Simulation summary

compound	method	remark	minimum thermal conductivity at 300 K (Cahill-Pohl model) [W/(m K)]	high-temperature k_min from the Cahill model [W/(m K)]	longitudinal sound velocity [km s⁻¹]	shear wave velocity [km s⁻¹]
a-Sn27.4Si4.1Zn2.7O65.8	r2SCAN+rVV10	a learned potential made the glass	0.96	1.1	5.15	2.70
a-Al16.6Si10.5Mg7.7Sr5.7O59.4	r2SCAN+rVV10	a learned potential made the glass	1.1	1.3	6.12	3.37
amorphous germanium-selenium-sulfur (14 at.% Ge, 36 at.% Se and 50 at.% S)	r2SCAN+rVV10	a learned potential made the glass; its conductivities tend to be high	0.28	0.28	2.26	1.23
amorphous germanium-tellurium (21 at.% Ge and 79 at.% Te)	r2SCAN+rVV10	a learned potential made the glass; its conductivities tend to be high	0.23	0.24	2.20	1.19
a-Ge3Sb2Te6	r2SCAN+rVV10	a learned potential made the glass; its conductivities tend to be high	0.26	0.27	2.36	1.29
a-Ta18.5Nb7.8Si2.6O71.1	r2SCAN+rVV10	a learned potential made the glass	0.78	0.85	4.16	2.33
amorphous Si67H20N7C6 at 2.205 g/cm³	r2SCAN+rVV10	a learned potential made the glass; the alloy has partly unmixed	1.1	1.4	7.38	4.23
amorphous Si70P16Ca14 oxide	r2SCAN+rVV10	a learned potential made the glass; the cells have voids	1.0	1.2	5.61	3.29
a-Ti30.3Nb2.6O67.1	r2SCAN+rVV10	a learned potential made the glass	1.2	1.4	6.22	3.26
a-Ge2Te3	r2SCAN+rVV10	a learned potential made the glass; its conductivities tend to be high	0.28	0.28	2.41	1.33
amorphous Ge44Se35Te21	r2SCAN+rVV10	a learned potential made the glass; its conductivities tend to be high	0.31	0.32	2.54	1.40
amorphous germanium-tellurium-selenium (26 at.% Ge, 36 at.% Te and 38 at.% Se)	r2SCAN+rVV10	a learned potential made the glass; its conductivities tend to be high	0.24	0.25	2.18	1.20
a-Ge2Se3	r2SCAN+rVV10	a learned potential made the glass; its conductivities tend to be high	0.31	0.32	2.52	1.40
amorphous germanium-arsenic-tellurium (39 at.% Ge, 22 at.% As and 39 at.% Te)	r2SCAN+rVV10	a learned potential made the glass; its conductivities tend to be high	0.33	0.33	2.70	1.49
a-In14Al10.1Ga9.3Sn5.4O61.1	r2SCAN+rVV10	a learned potential made the glass	1.0	1.2	5.68	2.87
a-Si34.1Zr2.2O45.9N17.8	r2SCAN+rVV10	a learned potential made the glass	1.2	1.5	6.90	4.04
a-Hf25.4La5.8Si3.1O65.7	r2SCAN+rVV10	a learned potential made the glass	0.88	0.98	4.81	2.46
a-Si25.8Ba6Ge3.5O64.7	r2SCAN+rVV10	a learned potential made the glass	0.81	0.88	4.47	2.65
amorphous Ti55Hf45 oxide	r2SCAN+rVV10	a learned potential made the glass	1.1	1.2	5.51	2.84
a-Ta15.9Ti8.8Al5Nb1.6O68.8	r2SCAN+rVV10	a learned potential made the glass	0.90	1.0	4.74	2.56
a-SiB0.065N0.234 (ρ = 2.387 g/cm³)	r2SCAN+rVV10	a learned potential made the glass	1.2	1.5	8.14	4.76
a-Hf13.9Si11.8Al9.1O65.2	r2SCAN+rVV10	a learned potential made the glass	0.98	1.1	5.09	2.81
a-Al20.2Ge13.7Sr4.2O61.9	r2SCAN+rVV10	a learned potential made the glass	1.1	1.2	5.67	3.16
amorphous germanium-tellurium-selenium (16 at.% Ge, 9 at.% Te and 75 at.% Se)	r2SCAN+rVV10	a learned potential made the glass; its conductivities tend to be high	0.24	0.24	2.08	1.13